amorphous Ge14As10Se76 by hybrid DFT (HSE06) (remark: a learned potential made the glass) → theoretical electronic band gap ignoring tail states 2.317 eV